formula  space group  theory  result
La$_4$NiIr$_2$  C2/m  r2SCAN  E_above_hull 31 meV per atom; cohesive energy (E$_{coh}$) 5.54 eV atom⁻¹; DOS at E$_F$ 0.81 per eV per atom; unrenormalised electronic heat capacity coefficient 13.44 mJ/(mol K²); volumetric mass density 8.42 g/cc; E$_{form}$ (SOC) -0.572 eV atom⁻¹
La$_2$Ni$_3$In$_5$  Cmc2$_1$  r2SCAN  E_above_hull 43 meV per atom; cohesive energy (E$_{coh}$) 3.82 eV atom⁻¹; DOS at E$_F$ 0.62 per eV per atom; unrenormalised electronic heat capacity coefficient 14.7 mJ/(mol K²); volumetric mass density 8.02 g/cc